{"compound": "FeRh2Zn", "space_group": "P4/mmm", "method": "r2SCAN", "ρλ along the worst axis [×10⁻¹⁶ Ω m²]": 18.8}
{"compound": "Na4CdU3N8", "space_group": "R-3m", "method": "r2SCAN", "minimum U–N interatomic distance [Å]": 2.17, "minimum Cd–N interatomic distance [Å]": 2.45, "minimum Na–N interatomic distance [Å]": 2.49}
{"compound": "Tm6Cu16Al7", "space_group": "Fm-3m", "system": "dilute V impurity", "method": "r2SCAN", "remark": "it replaces Cu; with a chemical potential of -0.22 eV for the replaced atom", "dissolution energy from the elemental solute [eV]": 0.60}
{"compound": "Pd5B", "space_group": "C2/m", "method": "r2SCAN", "mean atomic volume [Å³/atom]": 13.9}
{"compound": "FePd3Pt2", "space_group": "Cmmm", "method": "r2SCAN", "interband part of Im ε(ω) at a photon energy of 3 eV": 11, "interband part of Im ε(ω) at a photon energy of 5 eV": 4.8}
{"compound": "MgZn11Al", "space_group": "C2/m", "method": "r2SCAN", "elastic constant C44 [GPa]": 32.4, "elastic constant C55 [GPa]": 37.1, "elastic constant C66 [GPa]": 35.9, "elastic constant C15 [GPa]": -1.6, "elastic constant C25 [GPa]": 1.7, "elastic constant C35 [GPa]": -1.3}
{"compound": "La3Ru2Au", "space_group": "P4/mmm", "method": "r2SCAN", "remark": "metallic, and in good metals electrons carry most of the heat", "Pugh's ratio B/G": 4.70, "longitudinal wave speed cL [km/s]": 3.36, "shear sound velocity [km/s]": 1.37, "Debye velocity [km/s]": 1.55, "ΘD [K]": 160, "lower limit of lattice thermal conductivity [W m-1 K-1]": 0.41}
{"compound": "C6H9N7O3", "space_group": "P-1", "method": "r2SCAN+rVV10", "hull distance [meV per atom]": 277, "atomisation energy per atom [eV per atom]": 4.59, "calculated density [g cm⁻³]": 1.68}
{"compound": "V4Au2CN", "space_group": "P-3m1", "method": "r2SCAN", "interband part of Im ε(ω) at a photon energy of 3 eV": 15, "interband part of Im ε(ω) at a photon energy of 5 eV": 10}
{"compound": "Zn4BeO5", "space_group": "R-3m", "method": "r2SCAN", "mean atomic volume [Å³/atom]": 10.1}
{"compound": "BiGaIr2S6", "space_group": "P21/m", "system": "Ir on Ga's site", "method": "r2SCAN with HSE06 band edges", "remark": "further charges may be stable", "zero-phonon line energy E_ZPL for capture of a hole by the defect with charge -2 [eV]": 1.05, "lattice reorganization energy λ (h⁺ capture, initial q = -2) [eV]": 0.28, "average phonon energy for hole capture in charge state -2 [meV]": 17, "S (Huang–Rhys, lower bound) for h⁺ capture at q = -2": 16.8, "ΔEb (classical, nonradiative hole capture, q = -2) [eV]": 0.52, "emission maximum assuming radiative hole capture by a center of charge -2 [eV]": 0.77}
{"compound": "Na2ZnGeS4", "space_group": "I-4", "method": "r2SCAN shifted to the HSE06 gap", "index of refraction at 589 nm for light polarized perpendicular to the c-axis": 2.22, "index of refraction along c at a wavelength of 589 nm": 2.16}
{"compound": "MgHgCd2S4", "space_group": "I-42m", "method": "HSE06", "calculated Eg [eV]": 2.21}
{"compound": "Ba3U4O12", "space_group": "C2/m", "method": "r2SCAN+U", "magnetic moment per atom [Bohr magnetons per atom]": 0.00}
{"compound": "AgBiF4", "space_group": "I41md", "method": "r2SCAN shifted to the HSE06 gap", "direct absorption onset at α = 1 μm⁻¹ [eV]": 4.93, "calculated blueshift of the absorption onset from the bandgap [eV]": 0.15, "direct absorption onset at α = 10 μm⁻¹ [eV]": 5.44, "direct absorption coefficient at 589 nm [per μm]": 0.00, "η_max of an ideal 0.5 μm thick solar cell (direct transitions only) [%]": 0.0}
{"compound": "ErNi2ScO5", "space_group": "Pbam", "method": "r2SCAN+U", "remark": "4f moments left out; the magnetic order is undecided", "maximum on-site magnetic moment [μ_B]": 1.69, "net magnetization [T]": 0.24, "E(lowest non-FM order) − E(FM) [meV per magnetic atom]": -2}
{"compound": "Ho2NiSn6", "space_group": "Cmmm", "method": "r2SCAN", "unscreened plasma frequency [eV]": 4.6, "square root of the mean-square Fermi velocity [×10⁶ m/s]": 0.79, "total density of states at EF (spin up + spin down) [per eV per atom]": 0.31, "electron–phonon coupling constant λ": 0.31, "transport EPC parameter": 0.32, "energy below which phonons contribute 50% of the transport coupling constant λtr [meV]": 13}
{"compound": "MgHf2Pd3", "space_group": "P4/mmm", "method": "r2SCAN", "mean atomic volume [Å³/atom]": 17.6}
{"compound": "SbSeS5", "space_group": "P1", "method": "HSE06", "calculated minimum direct energy gap [eV]": 2.41, "calculated band gap including spin-orbit coupling [eV]": 2.35}
{"compound": "Na2Li(NH2)3", "space_group": "P42/m", "system": "C on N's site, site 8k at 0.2 0.72 0.34", "method": "r2SCAN with HSE06 band edges", "free-to-bound emission linewidth at 300 K (hole capture in charge state -1) [eV]": 0.71}
{"compound": "AuCuSc2Te4", "space_group": "I-42m", "method": "PBEsol", "remark": "doubtful", "⟨ε∞⟩": 11.40, "directionally averaged long-wavelength refractive index": 3.377}
{"compound": "La6Ni2Pd", "space_group": "Immm", "method": "r2SCAN", "density of states at the Fermi level [per eV per atom]": 0.72}
{"compound": "K2LiGeBr5", "space_group": "Cmc21", "method": "r2SCAN+rVV10 shifted to the HSE06 gap", "static refractive index n(0)": 1.94, "electronic contribution to the dielectric constant": 3.77, "RI at 589 nm": 2.02, "static electronic birefringence": 0.055, "optical birefringence at 589 nm": 0.065, "Abbe number": 17}
{"compound": "Ti6GaN", "space_group": "R-3", "method": "r2SCAN", "remark": "metallic, and in good metals electrons carry most of the heat", "electronic thermal conductivity from the Wiedemann–Franz law at 300 K [W m-1 K-1]": 8.5, "Pugh's ratio B/G": 1.99, "longitudinal wave speed cL [km/s]": 6.73, "shear sound velocity [km/s]": 3.69, "Debye velocity [km/s]": 4.12, "ΘD [K]": 495, "lower limit of lattice thermal conductivity [W m-1 K-1]": 1.3}
{"compound": "CaZnPBr", "space_group": "R-3m", "method": "r2SCAN+rVV10", "Ca-site Vzz [×10²¹ V/m²]": -0.005, "ηQ(Ca)": 0.00, "unsigned quadrupole coupling constant (QCC) of Ca [MHz]": 0.0054, "frequency of the uppermost Ca NQR line [MHz]": 0.0012, "Zn-site Vzz [×10²¹ V/m²]": 0.84, "ηQ(Zn)": 0.00}
{"compound": "MgHfRuPt", "space_group": "F-43m", "method": "r2SCAN", "reflectance dip wavelength [nm]": 470, "reflectivity at the bottom of the spectral dip [%]": 39}
{"compound": "Sr2IrBiO6", "space_group": "P-1", "system": "cell parameters taken from Ba2IrBiO6", "method": "SevenNet-l3i5 (machine-learned potential)", "lowest zone-centre optic mode frequency (negative when imaginary) [cm-1]": 32.14}
{"compound": "vertical Mo0.75W0.25Te2/MgAl2Se4 heterostructure of monolayers", "method": "r2SCAN+rVV10 with HSE06 band edges", "Ec(Mo0.75W0.25Te2) - Ec(MgAl2Se4) [eV]": -0.353}
{"compound": "NaVSi2O6", "space_group": "C2/c", "method": "r2SCANh", "E_f [eV per atom]": -2.91}
{"compound": "CrVO4-type TiPO4", "system": "neutral phosphorus vacancy (V_P), in the phosphorus-rich limit", "method": "r2SCAN+U", "energy of formation [eV]": 5.93}
{"compound": "BaSn(SO4)2", "space_group": "P-3", "method": "r2SCAN+SOC", "valence-band spin splitting Δv [meV]": 0.00, "k-linear spin-splitting coefficient of the valence band [eV Å]": 0.00, "conduction-band spin splitting Δc [meV]": 0.00, "conduction-band spin-splitting coefficient α [eV Å]": 0.00}
{"compound": "Sr3SiO5", "space_group": "P-43m", "system": "on the lattice of Ba3SiO5", "method": "GW (G₀W₀@HSE06)", "calculated Eg [eV]": 4.93}